First-principles data

Compound  Symmetry  Functional  Remark  net spin moment [μB/atom]
triclinic CuSn(SO₄)₂  P-1, No. 2  r2SCAN  -  0.00
monoclinic MnSO₃·3H₂O  -  r2SCAN+U+rVV10  -  0.00
PuTiO3Cl  C2/m  r2SCAN+U  -  0.83
rhombohedral BaNi₃V₂O₈(OH)₂  R-3m, No. 166  r2SCAN+U  -  0.00
rhombohedral ZnSeF₆  R-3, No. 148  r2SCAN+rVV10  -  0.00
monoclinic Cr₂TaZrC₄  P2/m, No. 10  r2SCAN  not the ground state  0.55
orthorhombic Cr₃GaN  Cmcm, No. 63  PBEsol  doubtful  0.13
Ruddlesden–Popper Sr₃Ti₂O₇  -  r2SCANh  -  0.00